## LaLu3N2Se2F2 (Cm), +0.5% biaxial strain in the (010) plane
HSE06 results
calculated electronic band gap: 2.43 eV

## HgReO4Cl (C2/m)
r2SCAN+rVV10 results
energy above the convex hull: 27 meV per atom
cohesive energy: 4.40 eV atom⁻¹
crystallographic density D_x: 6.14 g/cm^3
SOC-corrected formation energy: -1.320 eV atom⁻¹

## ordered PbSe0.5Te0.5 (P4/nmm), +1.6% biaxial strain parallel to (001)
r2SCAN+rVV10 results
atomic volume: 32.6 Å³/atom

## YIn2N3 (P-3m1)
r2SCAN+rVV10 results
calculated electronic band gap: 1.39 eV

## Rb3Sr2BiO6 (C2/m)
r2SCAN shifted to the HSE06 gap results
long-wavelength refractive index: 1.87
electronic dielectric constant: 3.49
index of refraction n for 589 nm light: 1.93
birefringence in the long-wavelength limit: 0.043
birefringence at 589 nm: 0.051
Abbe number V_d: 16

## Sc2InIrO8 (Cmmm), absolute temperature 300 K
r²SCAN results
a-axis lattice thermal conductivity of a single 100 nm grain: 7.2 W/(m K)
b-axis lattice thermal conductivity of a single 100 nm grain: 4.9 W/(m K)
lattice thermal conductivity along the c axis within a single 100 nm grain: 6.7 W/(m K)

## Mg4Ga (Imma)
r²SCAN results
plasma energy ħω_p: 6.26 eV
square root of the mean-square Fermi velocity: 9.28 ×10⁵ m/s
λ × ρ_0: 12.2 ×10⁻¹⁶ Ω m²
smallest principal plasma frequency: 5.88 eV
maximum plasma energy ħω_p: 6.62 eV
product of resistivity and electron mean free path along the most favourable axis: 11.3 ×10⁻¹⁶ Ω m²

## VO2Te (C2/m)
r2SCAN+U results
ε″ (interband, 3 eV): 2.4
ε″ (interband, 5 eV): 4.5

## Cu2HfTe2Se (C2/m)
r2SCAN shifted to the HSE06 gap results
long-wavelength refractive index: 3.32
electronic dielectric constant: 11.0
index of refraction n for 589 nm light: 3.82
birefringence in the long-wavelength limit: 0.305
birefringence at 589 nm: 0.473
photon energy hν at the 1 per micron onset of direct absorption: 1.10 eV

## Cu2InGaSe4 (I-42m)
r²SCAN results
occupied Ga 4s band centre relative to the VBM: -7.88 eV
n(Ga 4p) per atom summed over filled states: 1.7
n(Se 4p) per atom summed over filled states: 4.6
occupied Se 4p band centre relative to the VBM: -3.82 eV

## TaRhPb (F-43m)
GGA-PBEsol results
formation energy from the elements: -0.10 eV atom⁻¹

## HfZrNbS6 (P312), 2D sheet, 1L
r2SCAN+D3(BJ) results
cleavage energy E_cl: 0.39 J m⁻²

## RuAl2 (Fddd)
r2SCAN + SOC results
remark: The undoped crystal's own electrons and holes change the coefficient by 10 μV/K or more up to 10¹⁸ per cm³ at 300 K, up to 10¹⁹ at 600 K and up to 10¹⁹ at 900 K, and the second set's often at heavier doping and lower temperature too. Those values hang on the gap, and on giving electrons and holes the same relaxation time. HSE06 gives these bands a gap of 0.58 eV
intrinsic S_cc(300 K): -20 μV K⁻¹
intrinsic S_cc(600 K): -56 μV K⁻¹
intrinsic S_cc(900 K): -84 μV K⁻¹

## ScOF (R-3m)
r²SCAN results
formation energy from the elements: -4.00 eV atom⁻¹

## Zr2PdPtCu2In2 (P-4m2)
r²SCAN results
ε_1 at 633 nm: 1.2
imaginary permittivity ε″ at 633 nm: 15

## a-Al2O3–crystalline Os3Ti interface, with 4.5 O/nm² at the interface
r2SCAN with HSE06 band edges results
remark: a learned potential made the glass; doubtful
p-type SBH: 3.787 eV